First-principles data

With MS-B86bl, we obtain for Ti3InN (Pm-3m) a formation energy from the elements of -0.9 eV per atom.